Formula	Symmetry	measured	Method	Result
hexagonal AuEuSi	P-6m2, no. 187	-	DFT-r2SCAN	crystallographic density Dx 9.07 g/cc; ΔE vs. competing phases 23 meV per atom; crystal binding energy relative to isolated atoms 4.18 eV/atom; N(EF) 1.08 per eV per atom
cubic TiSr2GeO6	Fm-3m, no. 225	-	r2SCAN+rVV10	crystallographic density Dx 5.73 g/cc; ΔE vs. competing phases -13 meV per atom; crystal binding energy relative to isolated atoms 6.06 eV/atom
AlAsO4	I41md	AlAsO4 (P3121): density 3.25 g/cm³	DFT-PBE	crystallographic density Dx 4.91 g/cc; ΔE vs. competing phases 74 meV per atom; crystal binding energy relative to isolated atoms 5.05 eV/atom
OsS2	P42/mnm	OsS2 (erlichmanite, Pa-3): density 9.52 g/cm³ (from X-ray cell)	DFT-r2SCAN	crystallographic density Dx 8.070 g/cc; mean NN distance 2.322 Å; a 5.330 Å; c-axis lattice parameter 3.685 Å; average distance from the S site to its 3 nearest neighbors 2.336 Å
TiZr2N3	P-3m1	-	DFT-PBEsol	crystallographic density Dx 6.870 g/cc; mean NN distance 2.206 Å; a 3.147 Å; c-axis lattice parameter 7.675 Å; average distance from the Ti site to its 6 nearest neighbors 2.159 Å
cubic V2SrBaO6	Fm-3m, no. 225	-	DFT-r2SCAN	crystallographic density Dx 5.96 g/cc; crystal binding energy relative to isolated atoms 6.01 eV/atom; N(EF) 0.282 per eV per atom
CoTaO4	I41md	-	DFT-r2SCAN	crystallographic density Dx 8.22 g/cc; ΔE vs. competing phases 65 meV per atom; crystal binding energy relative to isolated atoms 6.30 eV/atom
orthorhombic NbLaF7	Pmmn, no. 59	-	r2SCAN+rVV10	crystallographic density Dx 4.92 g/cc; ΔE vs. competing phases 53 meV per atom; crystal binding energy relative to isolated atoms 5.70 eV/atom